Simulation summary

Rb$_2$NpF$_7$ (C2/c, monoclinic)
functional: r2SCAN+U
saturation magnetic polarisation J$_s$: 0.14 T

K$_2$LiScCl$_6$(100) (I4/m, tetragonal), 6.9-Å-thick slab
functional: PBEsol
surface ionization energy: 6.4 eV

Ti$_3$Si$_5$C$_8$ (Pm, monoclinic), neutral Ti-site vacancy (site 1 of 3), vs. pure elements, 32 atoms/cell
functional: LDA
remark: doubtful: it includes the strain energy of another functional's geometry
E$_f$: 3.7 eV

Mg$_2$CuInSe$_4$ (I$\bar{4}$2m, tetragonal)
functional: PET-OMAD-S (machine-learned potential)
E$_{form}$: -0.8 eV atom⁻¹

MgCdTe$_2$ (P3m1, trigonal)
functional: r2SCAN + spin-orbit coupling
remark: The undoped crystal's own electrons and holes change the coefficient by 10 μV/K or more up to 10¹⁸ per cm³ at 900 K, and the second set's often at heavier doping and lower temperature too. Those values hang on the gap, and on giving electrons and holes the same relaxation time. r2SCAN usually makes a gap too narrow. HSE06 gives these bands a gap of 1.52 eV
Seebeck coefficient α at 600 K without doping: -622 uV/K
Seebeck coefficient α at 900 K without doping: -430 uV/K

SrCa$_2$LaIr (P4/mmm, tetragonal), substitutional Sc impurity at the Sr site, Sc doping level: 16.7%
functional: r2SCAN
unit-cell parameter a: 5.756 Å
lattice parameter c: 5.500 Å
average of the 12 shortest interatomic distances from the doping site: 3.881 Å
ΔV$_{atom}$/V$_{atom}$: -1.721 %

FeCo$_3$ (P2/m, monoclinic)
functional: r2SCAN
plasma frequency ω$_p$: 7.15 eV
√⟨v_F²⟩: 5.38 ×10⁵ m/s
bulk resistivity × electron mean free path: 7.10 ×10⁻¹⁶ Ω m²
lowest plasma frequency ω$_p$: 6.93 eV
ħω_p (max): 7.30 eV
product of bulk resistivity and mean free path (ρ$_{0λ}$) along the optimal axis: 6.12 ×10⁻¹⁶ Ω m²

α-quartz SiO$_2$, substitutional Hf impurity at the Si site neighboring a substitutional Mg impurity at the Si site
functional: HSE06
remark: the host may rearrange around Hf_Si–Mg_Si(0); the host may rearrange around Mg_Si(0)
binding energy E$_b$ for neutral pair from neutral constituents (positive means attraction): 1.98 eV

C$_6$H$_7$ClCoN$_2$O$_3$ (P2$_1$/c, monoclinic)
functional: r2SCAN+rVV10 shifted to the HSE06 gap
absorption threshold for vertical transitions at α = 1 μm⁻¹: 3.18 eV
theoretical absorption edge offset above E$_g$: 0.01 eV
absorption threshold for vertical transitions at α = 10 μm⁻¹: 3.33 eV
coefficient of direct absorption for 589 nm light: 0.00 per μm
ideal PCE at 0.5 μm absorber thickness (direct transitions only): 2.9 %

MgCd$_4$S$_5$ (R3m, rhombohedral), Cd-site vacancy, Wyckoff site 3a, x = 0, y = 0, z = 0.8
functional: r2SCAN+rVV10 with HSE06 band edges
remark: further charges may be stable
number of unpaired electrons per defect of charge +2: 0.00
number of unpaired electrons per defect of charge 0: 0.00
number of unpaired electrons per defect of charge -1: 1
number of unpaired electrons per defect of charge -2: 0.00

chalcopyrite AgGaS$_2$ (I$\bar{4}$2d, tetragonal), neutral S-site vacancy, sulfur-rich environment
functional: r2SCAN
E$_f$: 2.6 eV

LuP3O9 (Cc)
functional: r2SCAN
remark: signs depend on the cell's orientation
piezoelectric matrix element e$_{31}$ (stress-charge form): 0.00 C m⁻²
piezoelectric matrix element e$_{32}$ (stress-charge form): 0.06 C m⁻²
piezoelectric matrix element e$_{33}$ (stress-charge form): -0.07 C m⁻²
piezoelectric matrix element e$_{35}$ (stress-charge form): -0.07 C m⁻²

C$_{14}$H$_{11}$ClN$_2$O (P$\bar{1}$, triclinic)
functional: r2SCAN+rVV10
theoretical minimum direct band gap: 3.25 eV

junction between AlAs and In$_{0.3125}$Al$_{0.5}$Ga$_{0.1875}$P, pseudomorphic on GaAs(001)
functional: HSE06 + spin-orbit coupling
valence band offset of AlAs with respect to In$_{0.3125}$Al$_{0.5}$Ga$_{0.1875}$P: 0.158 eV
theoretical band gap E$_g$ of AlAs: 1.971 eV
theoretical band gap E$_g$ of In$_{0.3125}$Al$_{0.5}$Ga$_{0.1875}$P: 2.069 eV

YZrMn$_4$Ge$_4$ (P4/mmm, tetragonal)
functional: r2SCAN
⟨ε$_2$^inter⟩ (800–2500 nm): 30

La$_3$AlS$_6$ (Cmc2$_1$, orthorhombic)
functional: r2SCAN+rVV10
barrier height for polarisation switching, upper bound: 268 meV atom⁻¹
potential-well depth of the polar phase (upper limit): 268 meV atom⁻¹
upper bound on the ideal switching field: 194 MV/cm
nonpolar reference energy per atom above the polar state: 268 meV atom⁻¹